Simulation summary

Formula & Symmetry & Method & K [GPa] \\
\hline
Ti2Te3 & P21/m & r2SCAN+rVV10 & 48.4 \\
YP₃O₉ & P2₁/m & r2SCAN & 53.2 \\
GaAlTe2 & Pnma & r2SCAN+rVV10 & 27.7 \\